Simulation summary

Electron transport in BeCdTe2 (space group Cm) was studied in HSE06 + SOC, where its Seebeck coefficient at 600 K and a carrier concentration of 1e+18 cm⁻³ equals -595 μV/K, its Seebeck coefficient at 600 K and a carrier concentration of 1e+19 cm⁻³ equals -403 μV/K, its Seebeck coefficient at 600 K and a carrier concentration of 1e+20 cm⁻³ equals -234 μV/K and its Seebeck coefficient at 600 K and a carrier concentration of 1e+21 cm⁻³ equals -97 μV/K.

Within r2SCAN + SOC, electron transport in Rb2P2S6 (space group Immm) is found to have a Seebeck coefficient at 600 K and a carrier concentration of 1e+18 cm⁻³ of -668 μV/K, a Seebeck coefficient at 600 K and a carrier concentration of 1e+19 cm⁻³ of -470 μV/K, a Seebeck coefficient at 600 K and a carrier concentration of 1e+20 cm⁻³ of -274 μV/K and a Seebeck coefficient at 600 K and a carrier concentration of 1e+21 cm⁻³ of -91 μV/K.

Within r2SCAN + SOC, electron transport in IrSbSe (space group Pca2_1) (remark: The undoped crystal's own electrons and holes change the coefficient by 10 μV/K or more up to 10¹⁸ per cm³ at 900 K, and the second set's often at heavier doping and lower temperature too. Those values hang on the gap, and on giving electrons and holes the same relaxation time. r2SCAN usually makes a gap too narrow. HSE06 gives these bands a gap of 1.55 eV) is found to have a Seebeck coefficient at 600 K and a carrier concentration of 1e+18 cm⁻³ of -538 μV/K, a Seebeck coefficient at 600 K and a carrier concentration of 1e+19 cm⁻³ of -342 μV/K, a Seebeck coefficient at 600 K and a carrier concentration of 1e+20 cm⁻³ of -167 μV/K and a Seebeck coefficient at 600 K and a carrier concentration of 1e+21 cm⁻³ of -94 μV/K.

Within HSE06 + SOC, holes in sinhalite (AlMgBO4) is found to have a Seebeck coefficient at 600 K and a carrier concentration of 1e+18 cm⁻³ of 791 μV/K, a Seebeck coefficient at 600 K and a carrier concentration of 1e+19 cm⁻³ of 593 μV/K, a Seebeck coefficient at 600 K and a carrier concentration of 1e+20 cm⁻³ of 395 μV/K and a Seebeck coefficient at 600 K and a carrier concentration of 1e+21 cm⁻³ of 200 μV/K.

Holes in marcasite-type RuSb2 was studied in HSE06 + SOC, where its Seebeck coefficient at 600 K and a carrier concentration of 1e+18 cm⁻³ equals 478 μV/K, its Seebeck coefficient at 600 K and a carrier concentration of 1e+19 cm⁻³ equals 405 μV/K, its Seebeck coefficient at 600 K and a carrier concentration of 1e+20 cm⁻³ equals 237 μV/K and its Seebeck coefficient at 600 K and a carrier concentration of 1e+21 cm⁻³ equals 113 μV/K.

Electron transport in AuYBa2O6 (space group Fm-3m) was studied in HSE06 + SOC, where its Seebeck coefficient at 600 K and a carrier concentration of 1e+18 cm⁻³ equals -726 μV/K, its Seebeck coefficient at 600 K and a carrier concentration of 1e+19 cm⁻³ equals -528 μV/K, its Seebeck coefficient at 600 K and a carrier concentration of 1e+20 cm⁻³ equals -331 μV/K and its Seebeck coefficient at 600 K and a carrier concentration of 1e+21 cm⁻³ equals -146 μV/K.

Within r2SCAN + SOC, electron transport in InSbSe2 (space group R-3m) (remark: The undoped crystal's own electrons and holes change the coefficient by 10 μV/K or more up to 10²⁰ per cm³ at 300 K, up to 10²⁰ at 600 K and up to 10²⁰ at 900 K, and the second set's often at heavier doping and lower temperature too. Those values, of which some even have their sign reversed, hang on the overlap, and on giving electrons and holes the same relaxation time. r2SCAN can close a real gap. HSE06 gives these bands no gap) is found to have a Seebeck coefficient at 600 K and a carrier concentration of 1e+18 cm⁻³ of 24 μV/K, a Seebeck coefficient at 600 K and a carrier concentration of 1e+19 cm⁻³ of 16 μV/K, a Seebeck coefficient at 600 K and a carrier concentration of 1e+20 cm⁻³ of -52 μV/K and a Seebeck coefficient at 600 K and a carrier concentration of 1e+21 cm⁻³ of -68 μV/K.

Holes in Ga3CuAs2Te2 (space group P-4m2) was studied in HSE06 + SOC, where its Seebeck coefficient at 600 K and a carrier concentration of 1e+18 cm⁻³ equals 516 μV/K, its Seebeck coefficient at 600 K and a carrier concentration of 1e+19 cm⁻³ equals 328 μV/K, its Seebeck coefficient at 600 K and a carrier concentration of 1e+20 cm⁻³ equals 177 μV/K and its Seebeck coefficient at 600 K and a carrier concentration of 1e+21 cm⁻³ equals 84 μV/K.

Electron transport in ZnCu2SiSeS3 (space group Cm) was studied in r2SCAN + SOC, where its Seebeck coefficient at 600 K and a carrier concentration of 1e+18 cm⁻³ equals -398 μV/K, its Seebeck coefficient at 600 K and a carrier concentration of 1e+19 cm⁻³ equals -211 μV/K and its Seebeck coefficient at 600 K and a carrier concentration of 1e+20 cm⁻³ equals -99 μV/K.

Within r2SCAN + SOC, holes in InAg2BS4 (space group I-4) is found to have a Seebeck coefficient at 600 K and a carrier concentration of 1e+18 cm⁻³ of 711 μV/K, a Seebeck coefficient at 600 K and a carrier concentration of 1e+19 cm⁻³ of 513 μV/K, a Seebeck coefficient at 600 K and a carrier concentration of 1e+20 cm⁻³ of 319 μV/K and a Seebeck coefficient at 600 K and a carrier concentration of 1e+21 cm⁻³ of 150 μV/K.

Holes in MoSrBa2O6 (space group C2/m) was studied in HSE06 + SOC, where its Seebeck coefficient at 600 K and a carrier concentration of 1e+18 cm⁻³ equals 785 μV/K, its Seebeck coefficient at 600 K and a carrier concentration of 1e+19 cm⁻³ equals 587 μV/K, its Seebeck coefficient at 600 K and a carrier concentration of 1e+20 cm⁻³ equals 390 μV/K and its Seebeck coefficient at 600 K and a carrier concentration of 1e+21 cm⁻³ equals 203 μV/K.

Within r2SCAN + SOC, electrons in 2H-WS2 (space group P63/mmc) (remark: The undoped crystal's own electrons and holes change the coefficient by 10 μV/K or more up to 10¹⁸ per cm³ at 900 K, and the second set's often at heavier doping and lower temperature too. Those values hang on the gap, and on giving electrons and holes the same relaxation time. r2SCAN usually makes a gap too narrow. HSE06 gives these bands a gap of 1.60 eV) is found to have a Seebeck coefficient at 600 K and a carrier concentration of 1e+18 cm⁻³ of -720 μV/K, a Seebeck coefficient at 600 K and a carrier concentration of 1e+19 cm⁻³ of -522 μV/K, a Seebeck coefficient at 600 K and a carrier concentration of 1e+20 cm⁻³ of -326 μV/K and a Seebeck coefficient at 600 K and a carrier concentration of 1e+21 cm⁻³ of -144 μV/K.

Electron transport in ordered Hf0.25Zr0.75O2 (space group P-1) was studied in r2SCAN + SOC, where its Seebeck coefficient at 600 K and a carrier concentration of 1e+18 cm⁻³ equals -699 μV/K, its Seebeck coefficient at 600 K and a carrier concentration of 1e+19 cm⁻³ equals -501 μV/K, its Seebeck coefficient at 600 K and a carrier concentration of 1e+20 cm⁻³ equals -305 μV/K and its Seebeck coefficient at 600 K and a carrier concentration of 1e+21 cm⁻³ equals -127 μV/K.

Electrons in Ca2CdAs2 (space group Cmc21) was studied in r2SCAN + SOC, where its Seebeck coefficient at 600 K and a carrier concentration of 1e+18 cm⁻³ equals -507 μV/K, its Seebeck coefficient at 600 K and a carrier concentration of 1e+19 cm⁻³ equals -321 μV/K, its Seebeck coefficient at 600 K and a carrier concentration of 1e+20 cm⁻³ equals -176 μV/K and its Seebeck coefficient at 600 K and a carrier concentration of 1e+21 cm⁻³ equals -73 μV/K.

Electron transport in InSb2S4Cl (space group C2/m) was studied in r2SCAN + SOC, where its Seebeck coefficient at 600 K and a carrier concentration of 1e+18 cm⁻³ equals -586 μV/K, its Seebeck coefficient at 600 K and a carrier concentration of 1e+19 cm⁻³ equals -388 μV/K, its Seebeck coefficient at 600 K and a carrier concentration of 1e+20 cm⁻³ equals -190 μV/K and its Seebeck coefficient at 600 K and a carrier concentration of 1e+21 cm⁻³ equals -43 μV/K.

Electrons in NdPdBi (space group F-43m) was studied in r2SCAN + SOC (remark: The undoped crystal's own electrons and holes change the coefficient by 10 μV/K or more up to 10¹⁹ per cm³ at 300 K, up to 10²⁰ at 600 K and up to 10²⁰ at 900 K, and the second set's often at heavier doping and lower temperature too. Those values hang on the gap, and on giving electrons and holes the same relaxation time. In the DFT code and without spin-orbit coupling, HSE06 gives these bands a gap of 0.35 eV), where its Seebeck coefficient at 600 K and a carrier concentration of 1e+18 cm⁻³ equals -10 μV/K, its Seebeck coefficient at 600 K and a carrier concentration of 1e+19 cm⁻³ equals -63 μV/K, its Seebeck coefficient at 600 K and a carrier concentration of 1e+20 cm⁻³ equals -230 μV/K and its Seebeck coefficient at 600 K and a carrier concentration of 1e+21 cm⁻³ equals -92 μV/K.